Simulation summary

In1 N1 O1 Zn1 [Pmc2₁, orthorhombic] was studied in SevenNet-l3i5 (machine-learned potential), where its volume of the conventional unit cell equals 114.5 Å³ and its number of atoms in the cell equals 8.

Ni1 Si1 Ta1 [Pnma, orthorhombic] was studied in r²SCAN, where its volume of the conventional unit cell equals 158.9 Å³ and its number of formula units Z equals 4.

Within r²SCAN, Cd1 Cu1 In1 O3 [P3m1, trigonal] is found to have a volume of the conventional unit cell (Z = 1) of 74.03 Å³ and a volume per atom of 12.34 Å³.

Cd4 S2 Se1 Te1 [Pmmm, orthorhombic] was studied in PET-OMAD-S (machine-learned potential), where its volume of the conventional unit cell equals 178.6 Å³ and its number of formula units Z equals 1.

S3 Se1 Zr2 [Pm, monoclinic] was studied in r²SCAN+rVV10, where its volume of the conventional unit cell equals 141.6 Å³ and its number of formula units Z equals 1.

Within r²SCAN, F3 Mg2 Nb1 O2 [Pmn2₁, orthorhombic] is found to have a volume of the conventional unit cell of 175.2 Å³ and a number of formula units Z of 2.

Within PET-OMat-S (machine-learned potential), CaMg2Sb2 [I4/mmm] is found to have a volume of the conventional unit cell (Z = 2) of 283.3 Å³ and a volume per atom of 28.33 Å³.

Hf1 S5 Sb2 [C2/m, monoclinic] was studied in r²SCAN+rVV10, where its volume of the conventional unit cell equals 757.4 Å³ and its number of formula units Z equals 4.

Ga1 O1 P1 Sr1 [P3m1, trigonal] was studied in PBEsol+D3, where its volume of the conventional unit cell (Z = 1) equals 77.31 Å³ and its volume per atom equals 19.33 Å³.

Within GGA-PBEsol, ordered Cd₀.₂₅Hg₀.₅Zn₀.₂₅S [C2, monoclinic] is found to have a volume of the conventional unit cell (16 atoms) of 377.2 Å³ and a volume per atom of 23.58 Å³.

Al1 B4 Be2 [Immm, orthorhombic] was studied in r²SCAN, where its volume of the conventional unit cell (14 atoms) equals 109.5 Å³ and its volume per atom equals 7.820 Å³.

Within rev-vdW-DF2, Pd1 Se2 Th1 [P3m1, trigonal] is found to have a volume of the conventional unit cell (Z = 1) of 102.4 Å³ and a volume per atom of 25.59 Å³.

NbWN2Br2 [P-6m2] was studied in PET-OMat-S (machine-learned potential), where its volume of the conventional unit cell equals 96.77 Å³ and its number of formula units Z equals 1.

Li8 Pu1 S6 [R3̄, rhombohedral] was studied in r²SCAN, where its volume of the conventional unit cell (hexagonal axes) equals 775.8 Å³ and its number of formula units Z equals 3.

Within GGA-PBEsol, GeSi5 [P3m1] is found to have a volume of the conventional unit cell of 123.3 Å³ and a number of atoms in the cell of 6.

Within rev-vdW-DF2, MoSe2 [P-6m2] is found to have a volume of the conventional unit cell (Z = 3) of 190.1 Å³.

Ca3BiBr3 [Pm-3m] was studied in r²SCAN+rVV10, where its volume of the conventional unit cell (7 atoms) equals 228.1 Å³.

Within PET-MAD-S 1.6 (machine-learned potential), PbCd2S3 [Imm2] is found to have a volume of the conventional unit cell (12 atoms) of 340.0 Å³.

Within GGA-PBE, Ga2AlSb3 [Imm2] is found to have a volume of the conventional unit cell (12 atoms) of 361.0 Å³ and a volume per atom of 30.08 Å³.

Bi4SeTe5 [R-3m] was studied in rVV10, where its volume of the conventional unit cell (hexagonal axes, 30 atoms) equals 1051 Å³.

K1 La1 O6 Sn2 [I4̄2m, tetragonal] was studied in SevenNet-0 (machine-learned potential), where its volume of the conventional unit cell (20 atoms) equals 274.7 Å³.

Within r²SCAN, Cu1 Ga1 V1 [I4mm, tetragonal] is found to have a volume of the conventional unit cell of 79.80 Å³ and a number of atoms in the cell of 6.

Ag1 Ca2 Mg1 Sr2 [P1̄, triclinic] was studied in PET-OMat-S (machine-learned potential), where its volume of the conventional unit cell equals 458.0 Å³ and its number of atoms in the cell equals 12.

Within GGA-PBE, tetragonal PdO [P42/mmc] is found to have a volume of the conventional unit cell of 51.60 Å³, a number of atoms in the cell of 4 and a volume per atom of 12.90 Å³.

Within LAK, Sc5Si3 [P63/mcm] is found to have a volume of the conventional unit cell (Z = 2) of 317.3 Å³ and a volume per atom of 19.83 Å³.

Within GGA-PBEsol, Pd4 W1 [I4/m, tetragonal] is found to have a volume of the conventional unit cell (Z = 2) of 145.3 Å³ and a volume per atom of 14.53 Å³.

Li2 O1 Se1 [P6₃mc, hexagonal] was studied in DFT-LDA, where its volume of the conventional unit cell (Z = 2) equals 99.66 Å³.

KNi2Se2 [I4/mmm] was studied in DFT-LDA, where its volume of the conventional unit cell (10 atoms) equals 183.1 Å³.

Within rVV10, C₃₂H₂₂O₂ [P2₁/c, monoclinic] (remark: doubtful: the cell isn't fully relaxed) is found to have a volume of the conventional unit cell (112 atoms) of 1051 Å³ and a volume per atom of 9.382 Å³.

Within r²SCAN, H5 N2 Na1 [Cc, monoclinic] is found to have a volume of the conventional unit cell of 282.6 Å³ and a number of atoms in the cell of 32.

Ag1 Al4 Ir2 Ni1 [Cmmm, orthorhombic] was studied in SevenNet-0 (machine-learned potential), where its volume of the conventional unit cell equals 225.8 Å³ and its number of formula units Z equals 2.

Within r²SCAN, auricupride (Cu₃Au) is found to have a volume of the conventional unit cell of 52.32 Å³ and a number of atoms in the cell of 4.